Calculated properties

Q: What does r²SCAN+rVV10 give for Ba9La2S12 [No. 12]?
A: The C46 is -10.1 GPa.

Q: What does r²SCAN+rVV10 give for NaSn2SbBr8 [No. 10]?
A: The 5s orbital population per Sn atom (occupied states) is 1.9, the centroid of the occupied Sn 5s PDOS (E_VBM = 0) is -5.51 eV, the 5p orbital population per Sn atom (occupied states) is 1.4, the 5s orbital population per Sb atom (occupied states) is 2.0, the centroid of the occupied Sb 5s PDOS (E_VBM = 0) is -8.45 eV and the 5p orbital population per Sb atom (occupied states) is 2.1.